YHg2Al2 [I4/mmm] / PBEsol / lowest optical phonon at the zone centre (negative if imaginary): 40.91 cm⁻¹
chalcopyrite AgAlSe2, +2% [100] uniaxial strain / r2SCAN / lowest optical phonon at the zone centre (negative if imaginary): 26.36 cm⁻¹ / mean electronic relative permittivity: 6.098 / long-wavelength refractive index (mean over directions): 2.469 [experiment: unstrained AgAlSe2 (chalcopyrite, I-42d): refractive index = 2.47]
CaCdCu4O6 [Pmm2], (100) in-plane biaxial strain of +1.5% / PET-OMAD-S (machine-learned potential) / lowest optical phonon at the zone centre (negative if imaginary): 70.01 cm⁻¹
In3AlN3As [Cm], at the lattice parameters of Ga3AlN3As / PBEsol / lowest optical phonon at the zone centre (negative if imaginary): -40.33 cm⁻¹
InMnSn [P4/nmm] / r2SCAN / lowest optical phonon at the zone centre (negative if imaginary): 62.78 cm⁻¹
KTl2TaSe4 [I-42m] / PET-OMat-S (machine-learned potential) / lowest optical phonon at the zone centre (negative if imaginary): 26.48 cm⁻¹
Nb3Ni2 [I4/mmm] / HSE06 / lowest optical phonon at the zone centre (negative if imaginary): 99.93 cm⁻¹
CdSnF6 [Fm-3m] / r2SCAN / lowest optical phonon at the zone centre (negative if imaginary): -46.18 cm⁻¹ / mean electronic relative permittivity: 1.994 / long-wavelength refractive index (mean over directions): 1.412 / birefringence (extraordinary less ordinary index): 0.000
Ti2Rh [I4/mmm], -3.6% biaxial strain in the (001) plane / SG4 / lowest optical phonon at the zone centre (negative if imaginary): 189.0 cm⁻¹
Cu2O [Fm-3m] / rigid-ion Morse (force field) / lowest optical phonon at the zone centre (negative if imaginary): 225.7 cm⁻¹
VB [Pnma], on the lattice of MnB / r2SCAN / lowest optical phonon at the zone centre (negative if imaginary): 313.2 cm⁻¹
half-Heusler MgPtSb [F-43m] / r2SCAN / lowest optical phonon at the zone centre (negative if imaginary): 134.2 cm⁻¹
Mg2Si3GeO10 [P-1] / MACE-MPA-0 (machine-learned potential) / lowest optical phonon at the zone centre (negative if imaginary): 155.9 cm⁻¹
Fe3Pt [I4/mmm] / r2SCAN / lowest optical phonon at the zone centre (negative if imaginary): 53.68 cm⁻¹
Ba2Ca2SiGeSe8 [Pm], at the lattice parameters of Ba2Ca2SiGeS8 / MACE-MPA-0 (machine-learned potential) / lowest optical phonon at the zone centre (negative if imaginary): -49.62 cm⁻¹
Mg3TaN3 [Cmcm], (100) in-plane biaxial strain of +2% / r2SCAN / lowest optical phonon at the zone centre (negative if imaginary): 60.55 cm⁻¹
Sc2NS [R-3m] / SevenNet-l3i5 (machine-learned potential) / lowest optical phonon at the zone centre (negative if imaginary): 179.8 cm⁻¹
Sr2CdBi2 [Cmc2_1] / r2SCAN / lowest optical phonon at the zone centre (negative if imaginary): 41.62 cm⁻¹
Ca2ThS4 [Cmmm], -1.5% [001] uniaxial strain / r²SCAN+D3(BJ)-ATM / lowest optical phonon at the zone centre (negative if imaginary): 62.54 cm⁻¹ / mean electronic relative permittivity: 4.579 / long-wavelength refractive index (mean over directions): 2.140
Ba4Cd4SiGe3 [I4mm] / r2SCAN / lowest optical phonon at the zone centre (negative if imaginary): 58.22 cm⁻¹
HgGa4P4S [R3m] / PBEsol / lowest optical phonon at the zone centre (negative if imaginary): 29.13 cm⁻¹
Be3MgTe4 [P-43m] / PBEsol / lowest optical phonon at the zone centre (negative if imaginary): 74.74 cm⁻¹
Ga5As4Sb [Imm2] / PBEsol / lowest optical phonon at the zone centre (negative if imaginary): 52.22 cm⁻¹
TaPd6Bi [P4/mmm] / PBEsol / lowest optical phonon at the zone centre (negative if imaginary): 57.46 cm⁻¹